SrLaZnRuO6 [Pc] / r²SCAN / highest phonon frequency: 712 cm-1 / mean phonon frequency: 304 cm-1 / Debye temperature of the mean phonon frequency: 583 K / widest phonon gap: 56 cm-1 / zero point energy: 56.5 meV/atom / isochoric specific heat at 298 K: 0.416 J/(g K)
Sm2O2S [P-3m1] / r²SCAN / highest phonon frequency: 545 cm-1 / highest longitudinal phonon frequency at gamma: 544 cm-1 / mean phonon frequency: 265 cm-1 / Debye temperature of the mean phonon frequency: 508 K / widest phonon gap: 0 cm-1 / zero point energy: 49.2 meV/atom
Mn2(SO4)(OH)2 [C2/c, #15] / r²SCAN+U / highest phonon frequency: 3683 cm-1 / highest longitudinal phonon frequency at gamma: 3683 cm-1 / mean phonon frequency: 660 cm-1 / Debye temperature of the mean phonon frequency: 1267 K / widest phonon gap: 2461 cm-1 / zero point energy: 122.8 meV/atom
FeB-type HfB / r²SCAN / highest phonon frequency: 644 cm-1 / mean phonon frequency: 333 cm-1 / Debye temperature of the mean phonon frequency: 638 K / widest phonon gap: 227 cm-1 / zero point energy: 61.9 meV/atom / isochoric specific heat at 298 K: 0.206 J/(g K)
Sn(AsO4)F [Pnma] / r²SCAN / highest phonon frequency: 985 cm-1 / highest longitudinal phonon frequency at gamma: 985 cm-1 / mean phonon frequency: 389 cm-1 / Debye temperature of the mean phonon frequency: 747 K / widest phonon gap: 274 cm-1 / zero point energy: 72.4 meV/atom
ThCr2Si2-type BaRh2As2 / r²SCAN / highest phonon frequency: 258 cm-1 / mean phonon frequency: 147 cm-1 / Debye temperature of the mean phonon frequency: 283 K / widest phonon gap: 48 cm-1 / zero point energy: 27.4 meV/atom / isochoric specific heat at 298 K: 0.241 J/(g K)
LaMn2AsN2 [P2_1/m, #11] / r²SCAN (remark: has imaginary modes; may be too low, without LO-TO splitting) / highest phonon frequency: 685 cm-1
Li6TeO6 [R-3, #148] / r²SCAN / highest phonon frequency: 768 cm-1 / highest longitudinal phonon frequency at gamma: 768 cm-1 / mean phonon frequency: 410 cm-1 / Debye temperature of the mean phonon frequency: 786 K / widest phonon gap: 0 cm-1 / zero point energy: 76.2 meV/atom
orthorhombic SiAs2 / r²SCAN+rVV10 / highest phonon frequency: 445 cm-1 / mean phonon frequency: 225 cm-1 / Debye temperature of the mean phonon frequency: 431 K / widest phonon gap: 97 cm-1 / zero point energy: 41.8 meV/atom / isochoric specific heat at 298 K: 0.373 J/(g K)
SbF3 [Pnma] / r²SCAN+rVV10 / highest phonon frequency: 586 cm-1 / highest longitudinal phonon frequency at gamma: 586 cm-1 / mean phonon frequency: 240 cm-1 / Debye temperature of the mean phonon frequency: 460 K / widest phonon gap: 41 cm-1 / zero point energy: 44.6 meV/atom
La2Pd2O5 [P42/m] / r²SCAN / highest phonon frequency: 592 cm-1 / highest longitudinal phonon frequency at gamma: 592 cm-1 / mean phonon frequency: 303 cm-1 / Debye temperature of the mean phonon frequency: 581 K / widest phonon gap: 28 cm-1 / zero point energy: 56.3 meV/atom
NaZnP [P4/nmm] / r²SCAN / highest phonon frequency: 321 cm-1 / highest longitudinal phonon frequency at gamma: 321 cm-1 / mean phonon frequency: 176 cm-1 / Debye temperature of the mean phonon frequency: 338 K / widest phonon gap: 0 cm-1 / zero point energy: 32.8 meV/atom